Simulation summary

formula, symmetry, functional, shallow-donor binding energy in the hydrogenic effective-mass approximation [meV], effective Bohr radius of a hydrogenic donor [angstrom], effective static dielectric constant seen by a point charge
In2 Mg1 S4, "Pnma, no. 62", r²SCAN+rVV10, 21.4, 27.4, 12.2